DFT results

Calculations on SrO4Br2 (space group Ccce, orthorhombic) with MACE-MPA-0+D3(BJ) (machine-learned potential) yield a volume of the unit cell (Z = 4) of 539.9 Å³.